{"formula": "aluminium monosulfide (AlS)", "sg": "P6_3/mmc", "xc": "rVV10", "unit-cell volume (8 atoms) [Å³]": 177.9, "volume per atom [Å³]": 22.23}
{"formula": "CuBe3AlO5", "sg": "R3m", "xc": "r2SCAN meta-GGA", "unit-cell volume (hexagonal axes) [Å³]": 240.0, "number of formula units Z": 3}
{"formula": "PdAs2S4", "sg": "C2/m", "xc": "r²SCAN+rVV10", "unit-cell volume (Z = 2) [Å³]": 335.9}
{"formula": "MgZnGeSeS3", "sg": "P1", "xc": "r2SCAN meta-GGA", "unit-cell volume (7 atoms) [Å³]": 158.4}
{"formula": "MgZr3", "sg": "Pm-3m", "xc": "MACE-MPA-0 (machine-learned potential)", "unit-cell volume [Å³]": 88.77, "number of atoms in the cell": 4, "volume per atom [Å³]": 22.19}
{"formula": "Hf2Se3Te", "sg": "P21/m", "xc": "PBE+D3(BJ)", "unit-cell volume [Å³]": 305.5, "number of atoms in the cell": 12}
{"formula": "Ba2CuS3", "sg": "Immm", "xc": "r²SCAN+rVV10", "unit-cell volume [Å³]": 317.9, "number of atoms in the cell": 12}
{"formula": "Y4PdZn2Al", "sg": "R-3m", "xc": "r2SCAN meta-GGA", "unit-cell volume (hexagonal axes) [Å³]": 540.3, "number of atoms in the cell": 24, "volume per atom [Å³]": 22.51}
{"formula": "Sr2CdMoO6", "sg": "I4/m", "xc": "r²SCAN+D3(BJ)", "unit-cell volume [Å³]": 268.5, "number of formula units Z": 2, "volume per atom [Å³]": 13.42}
{"formula": "CsFe2Te2", "sg": "Cmmm", "xc": "r2SCAN meta-GGA", "unit-cell volume [Å³]": 583.0, "number of atoms in the cell": 20}
{"formula": "Ga2GeTe", "sg": "I-42d", "xc": "DFT-LDA", "unit-cell volume (16 atoms) [Å³]": 409.0}
{"formula": "La3Au5Si2", "sg": "P2_1/m", "xc": "r2SCAN meta-GGA", "unit-cell volume (40 atoms) [Å³]": 928.0}